We ran r2SCAN+U on triclinic TaMnO4 [P-1] and found that its magnetic moment is 0.00 μB/atom. We ran r²SCAN on PtAu3Al8 [Pm-3m] and found that its magnetic moment is 0.00 μB/atom. We ran r²SCAN on Mo2RuB2 [P4/mbm] and found that its magnetic moment is 0.00 μB/atom. We ran PBE+U on tetragonal MgMn2O4 (magnesium manganite) [I4_1/amd] and found that its magnetic moment is 0.00 μB/atom. In experiments on MgMn2O4 (phase not stated), the saturation moment per atom is 0.029 μB (4.2 K, approximate). We ran r²SCAN on trigonal MoIn2Ba3O9 [P-3m1] and found that its magnetic moment is 0.00 μB/atom. When NaCaScF6 [P312] is calculated with r²SCAN, the magnetic moment is 0.00 μB/atom. When Zr2ReTc3 [P63/mmc] is calculated with r²SCAN, the magnetic moment is 0.00 μB/atom. When tetragonal FeTlS2 [I-4m2] is calculated with r²SCAN, the magnetic moment is 0.00 μB/atom. We ran r²SCAN on FeB-type hafnium monoboride [Pnma] and found that its magnetic moment is 0.00 μB/atom. When orthorhombic NiHfSi [Pnma] is calculated with GGA-PBEsol, the magnetic moment is 0.00 μB/atom. We ran r2SCAN+rVV10 on orthorhombic Bi2AgRbSe4 [Cmc2_1] and found that its magnetic moment is 0.00 μB/atom. We ran r²SCAN on orthorhombic ScNaP2S6 [Fdd2] and found that its magnetic moment is 0.00 μB/atom. When CsCl-type BeRh is calculated with r²SCAN, the magnetic moment is 0.00 μB/atom. We ran r2SCANh on Ba3MgTi2O8 [P-3m1] and found that its magnetic moment is 0.00 μB/atom. We ran r²SCAN on tetragonal Pt3CeB [P4mm] and found that its magnetic moment is 0.18 μB/atom. When CsMgFeSe2S [Cmcm] is calculated with r2SCAN+rVV10, the magnetic moment is 0.00 μB/atom. We ran r2SCAN+D3 on triclinic Mg(H5O2)F3·4H2O [P-1] and found that its magnetic moment is 0.00 μB/atom. When Lu3O3N [Cmcm] is calculated with r2SCAN+rVV10, the magnetic moment is 0.00 μB/atom. When MgPdGa [P63/mmc] is calculated with r²SCAN, the magnetic moment is 0.00 μB/atom. We ran r²SCAN on hexagonal VFeO3 [P6_3/mmc] and found that its magnetic moment is 0.66 μB/atom. In experiments on VFeO3 (phase not stated), the saturation moment per atom is 0.03 μB (4.2 K, at 11 kG, weak net moment, vibrating coil magnetometer). When TaTc3C [Pm-3m] is calculated with r²SCAN, the magnetic moment is 0.00 μB/atom. We ran r²SCAN on triclinic Ho3Na2F11 [P1] (remark: 4f moments left out) and found that its magnetic moment is 0.00 μB/atom. When TlSnTe2 [I-42m] is calculated with r²SCAN, the magnetic moment is 0.00 μB/atom. When monoclinic Co3C2O10Se2 [C2/m] is calculated with r2SCAN+U, the magnetic moment is 0.00 μB/atom. When Sr2Ca3Ge3 [I-42m] is calculated with r²SCAN, the magnetic moment is 0.00 μB/atom. We ran r2SCAN+rVV10 on cubic Au3Rb4Cl [Im-3m] and found that its magnetic moment is 0.00 μB/atom. We ran r2SCAN+U on K2Mn2V9O17 [P21/m] (remark: the magnetic order is undecided) and found that its magnetic moment is 0.23 μB/atom. When hexagonal CuSr [P6_3/mmc] is calculated with GGA-PBEsol, the magnetic moment is 0.00 μB/atom. We ran r²SCAN on orthorhombic AuPd2Mg3 [Cmmm] and found that its magnetic moment is 0.00 μB/atom. When monoclinic Cu2SiS3 [Cc] is calculated with r2SCANh, the magnetic moment is 0.00 μB/atom. We ran r²SCAN on YPt2Be2C [I4/mmm] and found that its magnetic moment is 0.00 μB/atom. When orthorhombic CoGe2 (cobalt digermanide) [Cmce] is calculated with r²SCAN, the magnetic moment is 0.00 μB/atom.